Calculated properties

La5NiIn2 (Pbam, no. 55) / r²SCAN / formation energy: -0.42 eV per atom
Nb4N5 (I4/m, no. 87) / r²SCAN / daylight through a 10 nm film: 27 % / width of hyperbolic range: 0.69 eV / mean interband ε2 from 800 to 2500 nm: 16